DFT results

Within DFT-PBEsol, InAlN2 (R3m) is found to have a cell parameter a of 3.301 angstrom, a c of 16.39 angstrom, a calculated density of 5.468 g cm⁻³ and an average nearest-neighbor distance ⟨d_NN⟩ of 1.951 angstrom.

A Pb-for-Mg substitution (Pb_Mg) in tetragonal AlLa₆Mg (P4/mmm, tetragonal) (1 in every 4 substituted) was studied in DFT-PBEsol, where its cell parameter a equals 4.945 angstrom, its c equals 9.909 angstrom, its average distance from the impurity site to the 12 nearest atoms equals 3.507 angstrom and its change in cell volume per atom equals -0.197 %.

CdHg3Zn2Te6 (P3m1) was studied in DFT-PBEsol, where its cell parameter a equals 4.492 angstrom and its c equals 22.26 angstrom.

Within PBE+D3(BJ), 3R-MoS₂ (under 2 GPa pressure) is found to have a cell parameter a of 3.136 angstrom, a c of 17.52 angstrom, a calculated density of 5.344 g cm⁻³, an average nearest-neighbor distance ⟨d_NN⟩ of 2.392 angstrom, a d_min(Mo–first shell) of 2.391 angstrom and a maximum first-shell Mo–neighbour separation r_max of 2.393 angstrom. Measurements on MoS2 (3R, R3m) at ambient pressure find a = 3.164 Å and a density of 5.0098 g/cm³ (single crystal).

rhombohedral AlBAs₂ (R3m, rhombohedral) (biaxial ε_∥ = +1.6%, (0001) plane) was studied in DFT-PBEsol, where its cell parameter a equals 3.737 angstrom, its c equals 18.49 angstrom, its calculated density equals 4.179 g cm⁻³, its average nearest-neighbor distance ⟨d_NN⟩ equals 2.193 angstrom, its d_min(As–first shell) equals 2.074 angstrom and its maximum first-shell As–neighbour separation r_max equals 2.463 angstrom.

Within DFT-PBE, tetragonal HfSrO₃ (I4/mcm, tetragonal) is found to have a cell parameter a of 5.789 angstrom and a c of 8.350 angstrom.

Within DFT-PBEsol, matlockite-type BaFCl (P4/nmm) is found to have a cell parameter a of 4.359 angstrom, a c of 7.188 angstrom, a calculated density of 4.664 g cm⁻³ and an average nearest-neighbor distance ⟨d_NN⟩ of 2.815 angstrom. Measurements on it find a = 4.38, c = 7.23 Å (E01 type, X-ray diffraction) and a density of 4.51 g/cm³ (tetragonal, 291 K).

Within DFT-PBEsol, Al3P2As (Imm2) is found to have a cell parameter a of 3.920 angstrom, a cell parameter along the b axis of 11.75 angstrom, a c of 5.536 angstrom, a calculated density of 2.837 g cm⁻³ and an average nearest-neighbor distance ⟨d_NN⟩ of 2.382 angstrom.